First-principles data

According to Boltzmann equation in the hybrid HSE06, K7Ba5Cu7O12 (space group Cm) (temperature: 450) has an average lattice thermal conductivity at 450 K from the Boltzmann transport equation (HSE06) of 1.01 W/(m·K), a κ$_{L}$ along the lowest-κ direction at 450 K (HSE06, BTE) of 0.94 W/(m·K), a highest-to-lowest directional ratio of lattice thermal conductivity κ$_{l}$ at 450 K obtained by solving the BTE with HSE06 of 1.16, a mean relative phonon linewidth at 450 K (BTE, HSE06) of 7.34 % and a κ$_{C}$/(κ$_{P}$ + κ$_{C}$) at 450 K (phonon BTE, HSE06) of 37.23 %.